| Crystal | Space group | Functional | Result |
|---|---|---|---|
| SrIr2Al2 | P4/nmm | r2SCAN meta-GGA | conventional cell volume (10 atoms) 189.5 Å³ |
| TiZr2S3Se3 | P3m1 | rVV10 | conventional cell volume 211.1 Å³; number of atoms in the cell 9; volume per atom 23.46 Å³ |
| GeO (germanous oxide) | Cmce | r2SCAN meta-GGA | conventional cell volume 246.3 Å³; number of atoms in the cell 16 |
| Sc4PdCu3 | P4/mmm | r2SCAN meta-GGA | volume of the unit cell 137.5 Å³; number of formula units Z 1 |
| ThI3Br | P41 | r2SCAN+rVV10 | unit cell volume 745.6 Å³; number of formula units Z 4 |
| Ba3Te2O7 | C2/c | PBE0 | unit cell volume 868.8 Å³; number of atoms in the cell 48; volume per atom 18.10 Å³ |
| NdO2 (neodymium dioxide) | C2/m | DFT (PBEsol) | cell volume 166.4 Å³; number of atoms in the cell 12; volume per atom 13.87 Å³ |
| O (oxygen) | Cmme | r2SCAN+D3(BJ) | volume of the unit cell 94.33 Å³; number of atoms in the cell 8 |
| CuSbS2 | C2/c | r2SCAN+rVV10 | unit cell volume 665.9 Å³; number of atoms in the cell 32 |
| MgAu3B | Pm-3m | DFT-LDA | conventional cell volume (Z = 1) 80.29 Å³; volume per atom 16.06 Å³ |
| WHfSe4 | Pmn21 | DFT-LDA | volume of the unit cell (Z = 2) 254.5 Å³; volume per atom 21.21 Å³ |
| ScIn | P4/mmm | DFT (PBEsol) | volume of the unit cell (2 atoms) 43.18 Å³ |